We ran PBEsol+SOC on tetragonal SrAuIn₃ (I4mm) and found that its rms Fermi velocity √⟨v_F²⟩ is 0.86 ×10⁶ m/s, its ω_log is 7.9 meV, its root-mean-square phonon energy ħω_2 weighted by electron–phonon coupling is 10 meV, its EPC constant λ × second moment of the phonon energy ⟨ω²⟩ is 46 meV², its phonon energy ħω where cumulative λ(ω) reaches λ/2 is 8.3 meV and its energy of the highest-frequency phonon mode is 22 meV.